Calculated properties

cubic Laves phase Co2Ta by r²SCAN → unit cell volume (24 atoms) 308.2 Å³